First-principles data

[r2SCANh] orthorhombic ScInMoO6 [Pbcn]: conventional cell volume (36 atoms) = 420.1 Å³, volume per atom = 11.67 Å³
[DFT-r2SCAN] PdNiGe2 [P4mm]: conventional cell volume = 57.68 Å³, number of formula units Z = 1, volume per atom = 14.42 Å³